{"formula": "NbVO2Cl4", "sg": "P1, No. 1", "xc": "r2SCAN meta-GGA", "net moment [μB/atom]": 0.00}